Task: estimate the r²SCAN result for Ga$_{8}$Rh$_{3}$Er$_{3}$ (Immm).
Answer: 450 nm reflectance 50 %, 550 nm reflectance 51 %, 633 nm reflectance 53 % and 650 nm reflectance 52 %

Q: What does PET-OMAD-S (machine-learned potential) give for In$_{3}$TiN$_{4}$ (Pm)?
A: The min. optical phonon freq. at Γ (imag. as negative) is 74.98 1/cm.

Task: estimate the r²SCAN + spin-orbit coupling result for p-type transport in Sc$_{2}$Se$_{3}$ (C2/m) (remark: The undoped crystal's own electrons and holes change the coefficient by 10 μV/K or more up to 10¹⁸ per cm³ at 900 K, and the second set's often at heavier doping and lower temperature too. Those values hang on the gap, and on giving electrons and holes the same relaxation time. r2SCAN usually makes a gap too narrow. HSE06 gives these bands a gap of 1.24 eV).
Answer: Seebeck coefficient (1e+18 cm⁻³ doping, 300 K) 444 uV/K, Seebeck coefficient (1e+19 cm⁻³ doping, 300 K) 251 uV/K, Seebeck coefficient (1e+20 cm⁻³ doping, 300 K) 93 uV/K and Seebeck coefficient (1e+21 cm⁻³ doping, 300 K) 27 uV/K

Task: estimate the r²SCAN+rVV10 result for amorphous Al78B10Li7Si5 oxide (remark: a learned potential made the glass).
Answer: average Z*(Al) 2.73 e, average Z*(B) 2.16 e, average Z*(Li) 1.07 e, average Z*(O) -1.77 e and average Z*(Si) 3.16 e

Task: estimate the r²SCAN result for B2 RuGa (Pm-3m).
Answer: total e–ph coupling constant 0.50, relative contribution of the three lowest phonon branches to λ 89 %, superconducting critical temperature T$_{c}$ 1.1 K, anisotropic superconducting transition temperature 0.96 K, McMillan superconducting critical temperature 1.2 K and critical temperature T$_{c}$ estimated with the Allen–Dynes equation 1.3 K

Task: estimate the r²SCAN+rVV10 result for Rb3Ac2PuTe6 (C2/m).
Answer: magnetic polarization J 0.12 T

Task: estimate the r²SCAN + spin-orbit coupling result for MoLaO$_{4}$Cl (P2$_{1}$/c).
Answer: valence-band spin-splitting energy 0.00 meV, k-linear spin-splitting coefficient of the valence band 0.00 eV Å, SOC-induced conduction-band spin splitting 0.00 meV and spin-splitting coefficient α for conduction electrons 0.00 eV Å

Q: What does r²SCAN give for the (001) surface of Ni3Ga2As (Pmn21) (no spin)?
A: The surface energy per unit area is 1.47 J/m^2.